Simulation summary

bromobenzeneboronic acid in P-1
functional: r2SCAN+rVV10
bulk modulus K: 14 GPa

Sr3Se2Te in P-3m1
functional: PET-OMAD-S (machine-learned potential)
bulk modulus K: 41 GPa

Y4CO3 in P2/c
functional: DFT-r2SCAN
bulk modulus K: 149 GPa

NdScSb in I4/mmm
functional: r2SCAN+rVV10
bulk modulus K: 72 GPa

lanthanum scandium oxide in Imma
functional: r2SCAN+rVV10
bulk modulus K: 168 GPa

MnAlB in Cmcm
functional: DFT-r2SCAN
bulk modulus K: 128 GPa

SrLuAuSTe2 in Cmcm
functional: PET-OMAD-S+D3(BJ) (machine-learned potential)
bulk modulus K: 55 GPa

Y6CuBi2 in P-62m
functional: r2SCAN+rVV10
bulk modulus K: 60 GPa